* rutile WO2 (P42/mnm): revTPSS cell volume V 67.40 Å³, number of formula units Z 2, volume per atom 11.23 Å³
* C$_{10}$H$_{13}$N$_{3}$O$_{6}$ (P1, No. 1): r²SCAN+rVV10 cell volume V (64 atoms) 544.6 Å³
* Nb$_{2}$TiCN$_{2}$ (I4mm, No. 107): DFT (PBE) cell volume V 127.4 Å³, number of atoms in the cell 12
* AlTaRh$_{2}$ (I4/mmm, No. 139): DFT (r2SCAN) cell volume V 117.8 Å³, number of atoms in the cell 8